DFT results

compound & space group & case & functional & Sn IS vs. CaSnO₃ or SnO₂ [mm/s] \\
\hline
Ba₈AlSn₂ & C2/m, no. 12 & Sn-119 Mossbauer data & r²SCAN & 1.94 \\